Computed values

Calculations on Cr at the Al position in melt-quenched amorphous Al$_{25}$Si$_{12.5}$O$_{62.5}$ (site average) with HSE06 hybrid DFT (remark: this method missed its lab check; a learned potential made the glass; HSE06 spreads holes too much in silica) yield an E$_t$ − E$_V$, vertical transition +2 → +1 of 1.84 eV, an unrelaxed charge transition level, energy below E$_{CBM}$, +2 → +1 in the +2 geometry of 3.89 eV, an E$_t$ − E$_V$, vertical transition +1 → 0 of 3.56 eV, an unrelaxed charge transition level, energy below E$_{CBM}$, +1 → 0 in the +1 geometry of 2.18 eV, an E$_t$ − E$_V$, vertical transition 0 → -1 of 5.61 eV and an unrelaxed charge transition level, energy below E$_{CBM}$, 0 → -1 in the 0 geometry of 0.13 eV. Calculations on amorphous SiO$_2$/largely crystalline HfO$_2$ with an oxide layer whose cations are 75% Lu and 25% P with r2SCAN meta-GGA (remark: a learned potential made the glass) yield a threshold voltage shift ΔV$_{th}$ of -0.301 V, a thickness increase of 2.858 Å and an energy per cation with respect to the bulk crystalline oxide of -0.124 eV. With r²SCAN+SOC, we obtain for holes in CaLu2O4 (Cmcm) an absolute Seebeck coefficient S(T = 300 K) at doping level N = 1e+18 cm⁻³ of 634 μV K⁻¹, an absolute Seebeck coefficient S(T = 300 K) at doping level N = 1e+19 cm⁻³ of 437 μV K⁻¹, an absolute Seebeck coefficient S(T = 300 K) at doping level N = 1e+20 cm⁻³ of 244 μV K⁻¹ and an absolute Seebeck coefficient S(T = 300 K) at doping level N = 1e+21 cm⁻³ of 84 μV K⁻¹. Calculations on electrons in the conduction band of La$_4$N$_2$Te$_2$Se (C2/m, No. 12) with HSE06+SOC yield an absolute Seebeck coefficient S(T = 300 K) at doping level N = 1e+18 cm⁻³ of -563 μV K⁻¹, an absolute Seebeck coefficient S(T = 300 K) at doping level N = 1e+19 cm⁻³ of -366 μV K⁻¹, an absolute Seebeck coefficient S(T = 300 K) at doping level N = 1e+20 cm⁻³ of -175 μV K⁻¹ and an absolute Seebeck coefficient S(T = 300 K) at doping level N = 1e+21 cm⁻³ of -31 μV K⁻¹.